Calculated properties

- CaMg5P4 (P-3m1, No. 164), T = 600 K: DFT-r2SCAN κ_lat (a axis) 1.6 W/(m·K), b-axis lattice thermal conductivity 1.6 W/(m·K), c-axis lattice thermal conductivity 1.5 W/(m·K)
- MgSeO4 (I-4), Nb substituting for Se, 1 in 8: BLYP calculated widest band gap in the vicinity of the Fermi level 3.713 eV, calculated electronic gap between occupied and empty levels 0.000 eV
- MgZnCd2Te4 (Cm), +1.5% biaxial strain in the (010) plane: DFT-HSE06 calculated Eg 1.8 eV
- Ce5Cm3N8 (R-3m, No. 166): DFT-r2SCAN number of electrons in occupied 5f states per curium atom 7.1, centroid of the occupied Cm 5f PDOS (EF = 0) -2.99 eV, number of electrons in occupied 2p states per N atom 3.9, barycentre of the filled part of the N 2p band referenced to the Fermi energy -2.94 eV
- SrGaTaO5 (C2/c, No. 15), La_Sr defect: r2SCAN with HSE06 band edges (remark: further charges may be stable) zero-phonon line energy E_ZPL for capture of a hole by the defect with charge 0 4.80 eV, reorganization energy for hole capture by the q = 0 defect 0.78 eV, average phonon energy ⟨ħω⟩ for hole trapping at a defect of charge 0 86 meV, lower-bound estimate of the Huang–Rhys parameter S for hole trapping in charge state 0 9.0, classical barrier for nonradiative hole capture in charge state 0 5.19 eV, Eem (radiative h⁺ capture, initial charge 0) 4.02 eV
- Nb13In3 (Amm2, No. 38): DFT-r2SCAN elastic stiffness C44 39.8 GPa, elastic stiffness C55 48.0 GPa, elastic stiffness C66 45.0 GPa
- ScMg3Pt4 (Pmma, No. 51): DFT-r2SCAN atomic volume 16 Å3/atom
- La5BiSb4 (Immm, No. 71): r2SCAN+rVV10 DOS at EF 0.075 per eV per atom
- Bi4F15 (R-3c, No. 167): DFT-r2SCAN modulus of rigidity 23.4 GPa, Young's modulus E 61.4 GPa, ν 0.31, crystal density 6.26 g/cc, bulk modulus of elasticity 52.5 GPa, elastic anisotropy (universal index) 2.4
- CuCoV2O7 (P1): DFT-HSE06 largest absolute integrated magnetization in any Co atomic sphere 2.57 μB, largest absolute integrated magnetization in any Cu atomic sphere 0.76 μB
- Pd12In3Ge (P4/mmm, No. 123): DFT-r2SCAN calculated Eg 0.0 eV
- Fr2LiBiBr6 (Fm-3m, No. 225): r2SCAN+rVV10 √⟨u²⟩ per Cartesian component for Fr at 0 K 0.047 Å, √⟨u²⟩ per Cartesian component for Li at 0 K 0.115 Å, √⟨u²⟩ per Cartesian component for Bi at 0 K 0.036 Å, √⟨u²⟩ per Cartesian component for Br at 0 K 0.058 Å
- TlVO2(TeO3) (Pna2_1, No. 33): DFT-r2SCAN principal EFG component Vzz at the Tl site -8.46 ×10²¹ V/m², ηQ(Tl) 0.87, principal EFG component Vzz at the V site -4.74 ×10²¹ V/m², ηQ(V) 0.24, magnitude of the V quadrupole coupling constant 5.96 MHz, highest NQR transition frequency for V 1.27 MHz
- Sr3Ga8Al3 (Immm): DFT-r2SCAN Sr 4d PDOS at EF (states/eV/Sr atom) 0.35, Ga 4s PDOS at EF (states/eV/Ga atom) 0.060, Ga 4p PDOS at EF (states/eV/Ga atom) 0.25, Al 3p PDOS at EF (states/eV/Al atom) 0.25
- KCrV2O7 (P2/c, No. 13): r2SCAN+U average K Bader charge 0.90 e, average Cr Bader charge 1.91 e, average V Bader charge 2.29 e, average O Bader charge -1.05 e
- RhAl6Ge2 (P-62m): PET-OMAD-S (machine-learned potential) (remark: without LO-TO splitting) highest phonon wavenumber at q = 0 (without LO–TO splitting) 332 cm^-1